We ran r2SCAN+U on SrFeSi2O6 (space group P-1, #2) and found that its density is 4.14 g cm⁻³ and its decomposition energy (negative if stable) is -2 meV/atom.

When NbRuCu (space group I4mm, #107) is calculated with DFT (PBEsol), the calculated band gap Eg is 0.00 eV.

We ran r2SCAN meta-GGA on Nb3BeC (space group Cmcm, #63) and found that its modulus of rigidity (G) is 127 GPa and its Young's modulus is 316 GPa.

When Ta2VGe6 (space group C222, #21) is calculated with DFT (PBEsol), the electrical resistivity at 300 K is 56.2 μΩ·cm.

When TbHP4O12 (space group P2_1/c, #14) is calculated with r2SCAN meta-GGA, the C46 is -0.7 GPa.

When hole-type charge carriers in C4H5ON2I (space group P-1, #2) is calculated with r2SCAN + spin-orbit coupling, the thermoelectric power at 600 K and a carrier density of 1e+18 cm⁻³ is 717 uV/K, the thermoelectric power at 600 K and a carrier density of 1e+19 cm⁻³ is 518 uV/K, the thermoelectric power at 600 K and a carrier density of 1e+20 cm⁻³ is 321 uV/K and the thermoelectric power at 600 K and a carrier density of 1e+21 cm⁻³ is 129 uV/K.

When ordered In0.75Ga0.25Se (space group R3m, #160) ((0001) plane strained biaxially by -1.5%) is calculated with HISS, the calculated minimum direct band gap is 1.788 eV.

We ran r2SCAN meta-GGA on Sc3RhCo2 (space group I4/mmm, #139) and found that its density of states N(E) averaged over approximately EF ± 0.4 eV is 0.445 states/eV per atom, its spin polarisation near the Fermi level is 1.71 % and its largest atomic spin magnetic moment is 1.231 μB.